First-principles data

| Compound | Symmetry | Method | Result | experimental value |
|---|---|---|---|---|
| MgNi$_{12}$Al$_{3}$ | P4/mmm, tetragonal | r²SCAN | shear modulus 94 GPa; Young's modulus 241 GPa | - |
| Rb$_{3}$Cr(O$_{2}$)$_{4}$ | I$\bar{4}$2m, tetragonal | r²SCAN | shear modulus 16.8 GPa; Young's modulus 43.5 GPa; Poisson ratio 0.30; density 3.82 g/cm³; hydrostatic bulk modulus 35.4 GPa; universal anisotropy index 0.63 | - |
| CaCu$_{2}$Ge | P6$_{3}$/mmc, hexagonal | r²SCAN | shear modulus 37.9 GPa; Young's modulus 95.7 GPa; Poisson ratio 0.26; density 5.41 g/cm³; hydrostatic bulk modulus 61.9 GPa; universal anisotropy index 1.7 | - |
| ScAgIn$_{2}$ | P4/mmm, tetragonal | r²SCAN | shear modulus 37.6 GPa; Young's modulus 97.0 GPa; Poisson ratio 0.29; density 7.56 g/cm³; hydrostatic bulk modulus 76.7 GPa; universal anisotropy index 0.24 | - |
| SrHfS3 | C2/m | r²SCAN | shear modulus 29.3 GPa; Young's modulus 72.9 GPa; Poisson ratio 0.24; density 4.93 g/cm³; hydrostatic bulk modulus 40.5 GPa; universal anisotropy index 1.7 | - |
| La$_{3}$MgIn$_{2}$ | P$\bar{3}$m1, trigonal | r²SCAN | shear modulus 22.1 GPa; Young's modulus 57.0 GPa; Poisson ratio 0.29; density 5.96 g/cm³; hydrostatic bulk modulus 45.3 GPa; universal anisotropy index 2.8 | - |
| TiCu$_{6}$Zn | Pmm2, orthorhombic | r²SCAN+rVV10 | shear modulus 53 GPa; Young's modulus 144 GPa | - |
| C$_{22}$H$_{32}$NiO$_{4}$P$_{2}$S$_{4}$ | P$\bar{1}$, triclinic | r²SCAN+rVV10 | shear modulus 5.7 GPa; Young's modulus 14.5 GPa; Poisson ratio 0.27; density 1.57 g/cm³; hydrostatic bulk modulus 8.7 GPa; universal anisotropy index 2.7 | - |
| TlCu$_{3}$S$_{2}$ | C2/m, monoclinic | r²SCAN+rVV10 | shear modulus 20 GPa; Young's modulus 54 GPa | - |
| YFe11Si | Imm2 | r²SCAN | shear modulus 70 GPa; Young's modulus 178 GPa | - |
| TlZn4Sb3O12 | R3 | r²SCAN | shear modulus 51.8 GPa; Young's modulus 137 GPa; Poisson ratio 0.32; density 6.71 g/cm³; hydrostatic bulk modulus 131 GPa; universal anisotropy index 0.24 | - |
| spinel tin nitride | Fd$\bar{3}$m, cubic | r²SCAN | shear modulus 107 GPa; Young's modulus 270 GPa; Poisson ratio 0.26; density 7.42 g/cm³; hydrostatic bulk modulus 187 GPa; universal anisotropy index 0.59 | shear modulus = 64 GPa (γ, spinel, nanoindentation), density = 7.42 g/cm³ (γ, spinel), bulk modulus = 149 GPa (γ, spinel, equation of state) |